Computed values

According to GGA-PBEsol, LuScCu2O2Te2 (P4mm) has a theoretical band-gap energy of 0.55 eV.